First-principles data

According to GGA-PBEsol, trigonal NaLiTeF₆ (#149) (remark: doubtful) has a cell volume of 121.3 Å³ and a number of formula units Z of 1.
According to MACE-MPA-0 (machine-learned potential), rhombohedral IrCo (#166) has a unit cell volume (hexagonal axes) of 77.93 Å³ and a number of formula units Z of 3.